| Compound | Space group | System | Functional | Remark | Result |
|---|---|---|---|---|---|
| Br6Tl2W | Fm-3m, #225 | - | PBEsol | - | formation enthalpy -0.7 eV/atom |
| hafnium oxide (101) [P42/nmc]/cadmium telluride (110) [F-43m] | - | - | r²SCAN+rVV10 | - | work per unit area to separate the interface into two free surfaces 0.465 J/m²; minimum interfacial distance 2.32 Å; interfacial dipole -0.175 eV |
| Al2F9Sc | P-3m1, #164 | - | r2SCAN | - | elastic shear modulus 63.9 GPa; Young's modulus of elasticity 163 GPa; Poisson ratio 0.28; volumetric mass density 2.85 g/cc; incompressibility K 121 GPa; AU 2.2 |
| LaPt3Ge | Cmcm | - | r2SCAN | - | bulk modulus 156 GPa |
| O6Sr2TaV | I4/m, #87 | - | r2SCAN | - | critical temperature for antiferromagnetic order 118 K; T_MFA 155 K; Curie–Weiss θ -164 K; energy width of the spin-wave spectrum 43 meV; speed of the fastest magnons 26 km s⁻¹; lowest magnon velocity 17 km s⁻¹ |
| C5H7AgO2 | P21/c, #14 | - | r²SCAN+rVV10 | - | elastic stiffness constant C44 8.6 GPa; elastic stiffness constant C55 6.6 GPa; elastic stiffness constant C66 9.6 GPa; elastic stiffness constant C15 3.3 GPa; elastic stiffness constant C25 -1.5 GPa; elastic stiffness constant C35 4.7 GPa |
| SiV7 | I4/mmm, #139 | (100) facet, 10.5 Å thick film | BEEF-vdW | - | WF 4.7 eV |
| MnScSe3 | C2/m | - | r2SCAN | - | magnitude of CQ(Sc) 3.32 MHz; highest ν_NQR(Sc) 0.708 MHz |
| CaPdIn5 | P4/mmm | - | r2SCAN | - | absorption cross section per unit volume of a small sphere in water from 400 to 700 nm 14 μm²/μm³; absorption cross section per unit volume of a small sphere in water from 700 to 1350 nm 3.1 μm²/μm³ |
| ordered ZrVGe0.5Si0.5 | P4mm, #99 | - | r2SCAN | - | Vzz at the V nucleus -0.19 ×10²¹ V/m²; V quadrupolar asymmetry parameter ηQ 0.29; magnitude of CQ(V) 0.238 MHz; highest ν_NQR(V) 0.051 MHz; Vzz at the Ge nucleus -0.51 ×10²¹ V/m²; Ge quadrupolar asymmetry parameter ηQ 0.00 |
| CuTaS3 | Pnma | - | r2SCAN | - | elastic shear modulus 28.0 GPa; Young's modulus of elasticity 70.6 GPa; Poisson ratio 0.26; volumetric mass density 5.68 g/cc; incompressibility K 46.9 GPa; AU 0.93 |
| Pb2Se3Tl2 | C2/m, #12 | - | r²SCAN+rVV10 | - | total magnetic moment per atom 0.0 Bohr magnetons per atom |
| ordered Ba0.5Sr0.5Zn | R3m, #160 | - | r2SCAN | - | elastic tensor component C13 9.32 GPa; elastic tensor component C33 17.84 GPa; elastic tensor component C44 3.39 GPa; Hill-averaged Poisson ratio 0.330; longitudinal sound velocity vl (polycrystalline) 2.498 km s⁻¹; shear sound speed (polycrystalline) 1.258 km s⁻¹ |
| As4CdGeIn2 | I-42m, #121 | V(Ge), growth conditions most conducive to defect formation | r²SCAN+rVV10 with HSE06 band edges | - | formation energy at the VBM for charge state +2 1.70 eV; formation energy at the VBM for charge state +1 2.05 eV; formation energy at the VBM for charge state 0 1.85 eV; formation energy at the VBM for charge state -1 2.87 eV |
| As3Ge2TeY6 | C2/m, #12 | - | r²SCAN+rVV10 | - | CIELAB lightness 63; CIE a* 2; CIE 1976 b* coordinate -2; chroma C* 3 |
| Ba3Ge2Sn2 | Immm, #71 | Mössbauer signal from 119Sn nuclei | r2SCAN | - | Sn Mössbauer isomer shift with respect to CaSnO3 or SnO2 2.07 mm/s; Sn quadrupole splitting 1.70 mm/s; Vzz at the Sn nucleus -19.9 ×10²¹ V/m²; Sn quadrupolar asymmetry parameter ηQ 0.43 |
| FeNa4O3 | Cc, #9 | - | r²SCAN+U and HSE06 | - | ε_inf 2.98; phonon contribution to the static permittivity 4.84; refractive index n 1.73; refractive index anisotropy (Δn) 0.084; reflectance R (hν < Eg) 0.071; electronic polarizability 11.2 Å³ per formula unit |
| GeRb2Sb2 | Ibam, #72 | - | rVV10 | - | calculated smallest direct gap 0.472 eV |
| ordered CuInSe0.5S1.5 | C2, #5 | Cu(In) | r²SCAN with HSE06 band edges | - | N_unpaired (q = +1) 1; N_unpaired (q = 0) 0.00; N_unpaired (q = -1) 1; N_unpaired (q = -2) 0.00 |
| InNi8Sn2 | Immm, #71 | - | r2SCAN | - | nearest-neighbour bond length d(Ni–Sn) 2.52 Å; smallest nickel–nickel separation d_min 2.53 Å; nearest-neighbour bond length d(Ni–In) 2.55 Å |
| IrPdRh4 | P4/mmm, #123 | - | r2SCAN | - | density of states at the Fermi level 1.44 per eV per atom |
| GeSiS4 | I-4 | Dy on Ge's site | r²SCAN with HSE06 band edges | further charges may be stable | zero-phonon line energy E_ZPL for capture of an electron by the defect with charge 0 2.67 eV; relaxation energy for electron capture in charge state 0 1.39 eV; luminescence peak if a centre of charge 0 captures an electron radiatively 1.28 eV; emission linewidth at 300 K for electron capture by the 0 charge state 0.66 eV |
| Ag2CdSe4Si | I-42m, #121 | V(Se) | r²SCAN+rVV10 with HSE06 band edges | - | zero-phonon line energy E_ZPL for capture of an electron by the defect with charge +2 0.74 eV; relaxation energy for electron capture in charge state +2 0.79 eV; ⟨ħω⟩ (e⁻ capture, initial q = +2) 6 meV; lower bound on the Huang–Rhys factor S for electron capture in charge state +2 123.9; classical barrier for nonradiative electron capture in the +2 charge state 0.00 eV |
| Co6Fe | C2/m, #12 | - | r2SCAN | - | d ln μ/d ln V of the magnetic moment μ 0.41; incompressibility K 204 GPa |
| La2MgO6Pt | P21/c, #14 | Pt(Mg) | HSE06 | - | (2+/+) double donor level above the valence band 1.80 eV; (2+/+) double donor level below the conduction band 2.10 eV; (+/0) donor level above the valence band 2.15 eV; (+/0) donor level below the conduction band 1.75 eV; (0/2-) transition level above the valence band 2.77 eV; (0/2-) transition level below the conduction band 1.13 eV |
| F6Sn2Sr | C2/c, #15 | - | HSE06 | - | calculated direct band gap 4.68 eV; calculated SOC-corrected band gap 4.62 eV; calculated lowest direct energy gap with spin–orbit effects 4.67 eV |
| KSb3O5 | P21/c | - | r2SCAN | - | nearest-neighbour bond length d(Sb–O) 1.95 Å; nearest-neighbour bond length d(K–O) 2.70 Å |
| FGeSSr | R-3m, #166 | - | r²SCAN+rVV10 | - | bulk modulus 58 GPa |
| Fe2MnNi3 | P4/mmm, #123 | - | MS1 | doubtful: it includes the strain energy of another functional's geometry | formation enthalpy -0.1 eV/atom |
| AgH5O9S2 | P21/c, #14 | - | r²SCAN+rVV10 | - | elastic stiffness constant C11 40.1 GPa; elastic stiffness constant C12 22.4 GPa; elastic stiffness constant C13 18.4 GPa; elastic stiffness constant C22 68.8 GPa; elastic stiffness constant C23 33.0 GPa; elastic stiffness constant C33 60.5 GPa |
| Cr2K2S6Sn | C2/m, #12 | - | r2SCAN | - | Cr spin moment magnitude (with SOC) 2.77 μ_B |
| CrMn2Se6V | R3, #146 | evaluated at temperature T = 300 K | r2SCAN | - | median free path ℓ of the phonons that carry heat 38 nm; median phonon group velocity (heat-carrying modes) 2.3 km s⁻¹; median relaxation time of heat-carrying phonons 16 ps |